Computed values

Compound  Space group  Case  Functional  Remark  Result
rutile SnO2  P42/mnm  Ga on Sn's site next to N on O's site  PBE0  -  binding energy (positive if they attract) (Ga_Sn(-1) + N_O(0) → Ga_Sn–N_O(-1)) 0.10 eV
cubic GaAs  -  pair made of an In-for-Ga substitution and a H interstitial  DFT-HSE06  -  binding energy (positive if they attract) (Fermi level at the valence band's top) -0.03 eV; binding energy (positive if they attract) (Fermi level at mid-gap) -0.03 eV; binding energy (positive if they attract) (Fermi level at the conduction band's bottom) 0.02 eV; binding energy (positive if they attract) (between neutral defects) 0.03 eV
wurtzite ZnO  P63mc  S on O's site next to interstitial H  DFT-HSE06  -  binding energy (positive if they attract) (Fermi level at mid-gap) 0.10 eV; binding energy (positive if they attract) (Fermi level at the conduction band's bottom) 0.10 eV; binding energy (positive if they attract) (between neutral defects) 0.10 eV
4H-SiC  -  pair made of a Mg-for-Si substitution and the C vacancy  DFT-HSE06  -  binding energy (positive if they attract) (Mg_Si(-1) + v_C(+2) → Mg_Si–v_C(+1)) 2.54 eV; binding energy (positive if they attract) (Mg_Si(-2) + v_C(+2) → Mg_Si–v_C(0)) 3.36 eV; binding energy (positive if they attract) (Mg_Si(-2) + v_C(+1) → Mg_Si–v_C(-1)) 2.77 eV; binding energy (positive if they attract) (Mg_Si(-2) + v_C(0) → Mg_Si–v_C(-2)) 1.66 eV
ZrSiO4  I41/amd  F on O's site next to a vacancy of O  DFT-HSE06  the host may rearrange around F_O(-1)  binding energy (positive if they attract) (F_O(-1) + v_O(0) → F_O–v_O(-1)) 0.38 eV; binding energy (positive if they attract) (F_O(-1) + v_O(-1) → F_O–v_O(-2)) 0.50 eV
wurtzite GaN  -  pair made of a C-for-N substitution and a Fe-for-Ga substitution  DFT-HSE06  -  binding energy (positive if they attract) (C_N(0) + Fe_Ga(0) → C_N–Fe_Ga(0)) 0.83 eV
rutile (TiO<sub>2</sub>)  -  pair made of a F-for-O substitution and a Nb-for-Ti substitution  DFT-HSE06  sensitive to the host's soft mode  binding energy (positive if they attract) (F_O(+1) + Nb_Ti(+1) → F_O–Nb_Ti(+2)) -0.17 eV; binding energy (positive if they attract) (F_O(0) + Nb_Ti(+1) → F_O–Nb_Ti(+1)) -0.11 eV; binding energy (positive if they attract) (F_O(0) + Nb_Ti(0) → F_O–Nb_Ti(0)) -0.13 eV
α-Al<sub>2</sub>O<sub>3</sub>  R-3c, no. 167  pair made of a C-for-O substitution and a Zr-for-Al substitution  DFT-r2SCAN  C_O–Zr_Al(-3) has rearranged away from the named sites; the host may rearrange around C_O–Zr_Al(-3)  binding energy (positive if they attract) (C_O(-2) + Zr_Al(-1) → C_O–Zr_Al(-3)) 0.13 eV
α-quartz SiO<sub>2</sub>  -  pair made of a C-for-O substitution and a Mg-for-Si substitution  DFT-r2SCAN  -  binding energy (positive if they attract) (C_O(0) + Mg_Si(-1) → C_O–Mg_Si(-1)) 1.47 eV; binding energy (positive if they attract) (C_O(0) + Mg_Si(-2) → C_O–Mg_Si(-2)) -0.61 eV
zinc blende CdTe  -  pair made of an Ag-for-Cd substitution and the Cd vacancy  DFT-HSE06  Ag_Cd–v_Cd(-3) is lower with its parts further apart; Ag_Cd–v_Cd can rearrange into a lower defect  binding energy (positive if they attract) (Fermi level at the conduction band's bottom) -0.64 eV
MgO  Fm-3m  B on Mg's site next to Li on Mg's site  DFT-HSE06  -  binding energy (positive if they attract) (B_Mg(+1) + Li_Mg(0) → B_Mg–Li_Mg(+1)) 0.89 eV; binding energy (positive if they attract) (B_Mg(+1) + Li_Mg(-1) → B_Mg–Li_Mg(0)) 1.01 eV; binding energy (positive if they attract) (B_Mg(0) + Li_Mg(-1) → B_Mg–Li_Mg(-1)) 0.33 eV
m-ZrO<sub>2</sub>  -  pair made of a Sr-for-Zr substitution and a Sr-for-Zr substitution  DFT-HSE06  the host may rearrange around Sr_Zr–Sr_Zr(0); the host may rearrange around Sr_Zr(0)  binding energy (positive if they attract) (Sr_Zr(0) + Sr_Zr(0) → Sr_Zr–Sr_Zr(0)) 1.41 eV
rutile GeO<sub>2</sub>  P4<sub>2</sub>/mnm, no. 136  pair made of a N-for-O substitution and a N-for-O substitution  PBE0  -  binding energy (positive if they attract) (N_O(0) + N_O(+3) → N_O–N_O(+3)) 2.78 eV; binding energy (positive if they attract) (N_O(0) + N_O(+2) → N_O–N_O(+2)) 2.32 eV; binding energy (positive if they attract) (N_O(0) + N_O(0) → N_O–N_O(0)) -0.01 eV; binding energy (positive if they attract) (N_O(-1) + N_O(0) → N_O–N_O(-1)) 0.07 eV; binding energy (positive if they attract) (N_O(-1) + N_O(-1) → N_O–N_O(-2)) -0.22 eV
ordered Hf<sub>0.5</sub>Zr<sub>0.5</sub>O<sub>2</sub>  Pc, no. 7  pair made of a Ta-for-Hf substitution and the Zr vacancy, an ordered alloy  DFT-HSE06  some electrons of Ta_Hf–v_Zr(-7) may be the host's own; Ta_Hf–v_Zr(-7) may not be converged; Ta_Hf–v_Zr can rearrange into a lower defect; some electrons of Ta_Hf(-3) may be the host's own; v_Zr can rearrange into a lower defect  binding energy (positive if they attract) (Ta_Hf(-3) + v_Zr(-4) → Ta_Hf–v_Zr(-7)) -0.98 eV
monoclinic HfO<sub>2</sub>  -  pair made of an Al-for-Hf substitution and a F-for-O substitution  DFT-r2SCAN  -  binding energy (positive if they attract) (Al_Hf(0) + F_O(+1) → Al_Hf–F_O(+1)) 0.21 eV; binding energy (positive if they attract) (Al_Hf(-1) + F_O(+1) → Al_Hf–F_O(0)) 0.63 eV
ZB InP  -  pair made of a Si-for-In substitution and a Zn-for-In substitution  DFT-r2SCAN  -  binding energy (positive if they attract) (Si_In(+1) + Zn_In(-1) → Si_In–Zn_In(0)) 0.26 eV
fluorite CaF<sub>2</sub>  -  pair made of a La-for-Ca substitution and an Y-for-Ca substitution  DFT-HSE06  -  binding energy (positive if they attract) (La_Ca(+1) + Y_Ca(+1) → La_Ca–Y_Ca(+2)) -0.52 eV; binding energy (positive if they attract) (La_Ca(0) + Y_Ca(+1) → La_Ca–Y_Ca(+1)) 0.14 eV
zinc blende Si<sub>0.5</sub>Ge<sub>0.5</sub>  -  pair made of a B-for-Ge substitution and the Si vacancy, an ordered alloy  DFT-r2SCAN  -  binding energy (positive if they attract) (B_Ge(-1) + v_Si(+1) → B_Ge–v_Si(0)) 0.22 eV; binding energy (positive if they attract) (B_Ge(-1) + v_Si(0) → B_Ge–v_Si(-1)) 0.01 eV; binding energy (positive if they attract) (B_Ge(-1) + v_Si(-1) → B_Ge–v_Si(-2)) -0.43 eV
Ga1 In1 O4 Zn1  P2/m, no. 10  pair made of a Mg-for-Zn substitution and a Zn-on-Ga antisite, an ordered alloy  PBE0  -  binding energy (positive if they attract) (Mg_Zn(0) + Zn_Ga(0) → Mg_Zn–Zn_Ga(0)) 0.04 eV; binding energy (positive if they attract) (Mg_Zn(0) + Zn_Ga(-1) → Mg_Zn–Zn_Ga(-1)) 0.04 eV
wurtzite AlN  P63mc  Y on Al's site next to Zn on Al's site  PBE0  -  binding energy (positive if they attract) (Y_Al(0) + Zn_Al(+1) → Y_Al–Zn_Al(+1)) 0.27 eV; binding energy (positive if they attract) (Y_Al(0) + Zn_Al(0) → Y_Al–Zn_Al(0)) 0.22 eV; binding energy (positive if they attract) (Y_Al(0) + Zn_Al(-1) → Y_Al–Zn_Al(-1)) 0.04 eV
2H-WS2  P63/mmc  C on S's site next to O on S's site  DFT-r2SCAN  C_S–O_S(-1) has its parts in two layers  binding energy (positive if they attract) (C_S(-1) + O_S(0) → C_S–O_S(-1)) -0.02 eV
h-BN  P6<sub>3</sub>/mmc, no. 194  pair made of a N-on-B antisite and the B vacancy  PBE0  N_B–v_B(+2) may not be converged; N_B(+2) may not be converged; v_B can rearrange into a lower defect  binding energy (positive if they attract) (N_B(+2) + v_B(0) → N_B–v_B(+2)) 3.87 eV
cubic BAs  -  pair made of the As vacancy and the B vacancy  DFT-HSE06  v_As–v_B(-1) can rearrange into a lower defect; v_As–v_B can rearrange into a lower defect; v_As(0) can rearrange into a lower defect  binding energy (positive if they attract) (v_As(0) + v_B(-1) → v_As–v_B(-1)) 2.62 eV
HfSiO4  I41/amd  N on O's site next to Ti on Hf's site  DFT-HSE06  -  binding energy (positive if they attract) (Fermi level at mid-gap) 0.66 eV; binding energy (positive if they attract) (Fermi level at the conduction band's bottom) -1.11 eV; binding energy (positive if they attract) (between neutral defects) 0.28 eV